crystal, symmetry, system, method, calculated absorption onset relative to the band gap with spin–orbit coupling [eV], real part of the complex refractive index at 589 nm including spin-orbit effects, birefringence at 589 nm with SOC
Pb4La2O7, P-1, "gap: HSE06, wavelength: 589, thickness: 500", "an independent-particle absorption spectrum with spin-orbit coupling (r2SCAN, with HSE06's shift)", 0.04, 2.32, 0.112